Calculated properties

Within DFT (r2SCAN), Mg2InTaN4 (#121) is found to have a frequency of the strongest IR mode of 644 cm-1, a highest infrared intensity among the vibrational modes of 4013 km/mol, a total infrared absorption intensity of 7944 km/mol and a highest polar LO phonon frequency of 786 cm-1.

Within r2SCAN+U and HSE06, MnFeF5 (#15) is found to have a frequency of the strongest IR mode of 544 cm-1, a highest infrared intensity among the vibrational modes of 702 km/mol, a total infrared absorption intensity of 2413 km/mol and a highest polar LO phonon frequency of 674 cm-1.